DFT results

1. YZr$_2$Sn (space group Cmcm): r2SCAN total magnetic moment 0.00 μB/formula unit
2. FeTl$_3$ (space group P4$_2$/mnm): r2SCAN+SOC (remark: another spin order may be lower) total magnetic moment 2.67 μB per formula unit
3. MgV$_{64}$Si$_{31}$C$_{32}$ (space group P$\bar{6}$m2): r2SCAN magnetic moment 0.00 μB per formula unit
4. Cu$_3$Co (space group R$\bar{3}$m): PBEsol (remark: other calculations of this phase find no net moment) net magnetic moment 1.21 μB/formula unit
5. cubic perovskite strontium ferrate(IV): r2SCAN+U net magnetic moment 4.0 μB/formula unit
6. C2F6 (space group R-3): r2SCAN+rVV10 total magnetic moment per formula unit 0.00 μB
7. Ba$_3$Mn$_4$Zn$_4$As$_4$Te$_5$ (space group I$\bar{4}$m2): r2SCAN+rVV10 magnetic moment per formula unit 0.01 μB
8. yttrium hexaboride (YB$_6$) (space group Pm$\bar{3}$m): r2SCAN net moment per formula unit 0.00 μB